First-principles data

Q: What does r2SCAN+rVV10 give for cubic YSb(100) grown on cubic PbS(100), lattice match 2 (remark: this method failed a lab check: work of separation)?
A: The work per unit area to separate the interface into two free surfaces is 0.516 J/m^2.

Task: estimate the r2SCAN+rVV10 result for hexagonal C(0001) grown on orthorhombic Y3Ge5(010).
Answer: work per unit area to separate the interface into two free surfaces 0.43 J/m^2, d_min (film–substrate) 2.89 Å and work function difference (C minus Y3Ge5) 0.71 eV

Task: estimate the r2SCAN+rVV10 result for Tl(0001) on TiSi2(111) (C54 structure).
Answer: reversible work per unit area to separate the interface into two free surfaces 1.03 J/m^2, metal–substrate work of adhesion W_a (not exceeding 2σ_metal) 0.94 J/m^2, wetting angle θ 0 ° and interfacial separation 2.25 Å

Task: estimate the r2SCAN+rVV10 result for cubic CaS(100) grown on trigonal CaZn2As2(10-11).
Answer: work per unit area to separate the interface into two free surfaces 0.86 J/m^2, d_min (film–substrate) 2.46 Å and interfacial dipole energy -0.89 eV